Simulation summary

We ran r2SCAN meta-GGA on PuIr2Si2 (space group P4/nmm) and found that its D(E_F) with spin-orbit interaction is 0.85 per eV per atom. When CaIrSi2 (space group No. 63) is calculated with r2SCAN meta-GGA, the D(E_F) with spin-orbit interaction is 0.33 per eV per atom and the atomisation energy per atom including spin-orbit effects is 5.18 eV atom⁻¹. We ran r2SCAN meta-GGA on SrBiRhO6 (space group No. 163) and found that its D(E_F) with spin-orbit interaction is 0.28 per eV per atom. When ordered Hf0.5Zr0.5Ga (space group No. 38) is calculated with r2SCAN meta-GGA, the D(E_F) with spin-orbit interaction is 0.50 per eV per atom. We ran r2SCAN meta-GGA on SrIr2CuGa4 (space group No. 166) and found that its D(E_F) with spin-orbit interaction is 0.52 per eV per atom. We ran r2SCAN meta-GGA on NbCoIrZn (space group No. 216) and found that its D(E_F) with spin-orbit interaction is 0.34 per eV per atom and its atomisation energy per atom including spin-orbit effects is 5.10 eV atom⁻¹. We ran r2SCAN meta-GGA on ScPd3Sn (space group No. 63) and found that its D(E_F) with spin-orbit interaction is 0.43 per eV per atom. We ran r2SCAN meta-GGA on Sr3Pd4Sn2 (space group No. 12) and found that its D(E_F) with spin-orbit interaction is 0.54 per eV per atom. We ran r2SCAN meta-GGA on UV2Al20 (space group Fd-3m) and found that its D(E_F) with spin-orbit interaction is 0.41 per eV per atom. We ran r2SCAN meta-GGA on ScHfRhZn (space group No. 99) and found that its D(E_F) with spin-orbit interaction is 0.75 per eV per atom and its atomisation energy per atom including spin-orbit effects is 4.84 eV atom⁻¹. We ran r2SCAN meta-GGA on Pd9AgSb2 (space group No. 123) and found that its D(E_F) with spin-orbit interaction is 0.48 per eV per atom. When YScAu4Zn2 (space group No. 166) is calculated with r2SCAN meta-GGA, the D(E_F) with spin-orbit interaction is 0.42 per eV per atom.